Ti2AlSn3 (#38) / r²SCAN / plasma frequency 2.84 eV / rms Fermi velocity 3.95 ×10⁵ m/s / resistivity times mean free path 26.5 ×10⁻¹⁶ Ω m² / lowest plasma frequency 2.21 eV / highest plasma frequency 3.70 eV / resistivity times mean free path along best axis 17.0 ×10⁻¹⁶ Ω m²
LaO(NO3) (#54) / r2SCAN and r2SCAN+rVV10 / static permittivity 10.6
film of BeS(110) on ferroelectric orthorhombic ZrO2(100) / r2SCAN+rVV10 with HSE06 band edges / valence offset (film less substrate) 1.86 eV / conduction offset (film less substrate) 0.437 eV
C7H6Cl2N4 (#14), v_N defect, site multiplicity 4, Wyckoff letter e, coordinates 0.23 0.74 0.64 / r2SCAN+rVV10 with HSE06 band edges / unpaired electrons (charge +1) 0.00 / unpaired electrons (charge 0) 1 / unpaired electrons (charge -1) 0.00
Ca4P2Te (Fd-3m), at 300 K / r2SCAN+rVV10 / frequency below which heat is carried in 100 nm grains (50%) 79 cm-1 / frequency below which heat is carried in 100 nm grains (90%) 140 cm-1
BaBi2ZrO6 (#148) / LDA / volume 16.6 Å³/atom
Ni3Pd3Ga2 (Pmmm) / HSEsol (remark: doubtful; without LO-TO splitting) / top optical phonon 252 cm-1
RbVO2(SeO4)·3H2O (#4) / r²SCAN / volume 11.4 Å³/atom
Cr2CAs (#166) / r²SCAN / states at the Fermi level per eV per atom of its element (Cr 3d) 0.36 / states at the Fermi level per eV per atom of its element (C 2p) 0.086 / states at the Fermi level per eV per atom of its element (As 4s) 0.021 / states at the Fermi level per eV per atom of its element (As 4p) 0.31
ZrZnAl2 (#123) / r²SCAN / states at the Fermi level per eV per atom of its element (Zr 4d) 0.53 / states at the Fermi level per eV per atom of its element (Zn 3d) 0.010 / states at the Fermi level per eV per atom of its element (Al 3p) 0.13
CsKBe2Cl6 (#15) / r2SCAN+rVV10 shifted to the HSE06 gap / refractive index at 589 nm (at 35° from c) 1.53 / refractive index at 589 nm (along b) 1.58 / refractive index at 589 nm (at 55° from a) 1.59
MgAuAl3 (I4mm) / r²SCAN (remark: metallic, and in good metals electrons carry most of the heat) / bulk over shear modulus 2.18 / longitudinal sound speed 4.91 km/s / transverse sound speed 2.62 km/s / mean sound speed 2.93 km/s / Debye temperature 328 K / minimum lattice thermal conductivity 0.80 W/(m K)